Calculated properties

Crystal; Symmetry; System; Method; Result
ZrO(SO4); Cmcm; element: O; r2SCAN, with a core hole; "average O 1s binding energy (core-hole method) 530.01 eV; range of O 1s core-level binding energies across sites 2.57 eV"
SbNTeO7; C2; element: O; r2SCAN, with a core hole; average O 1s binding energy (core-hole method) 529.07 eV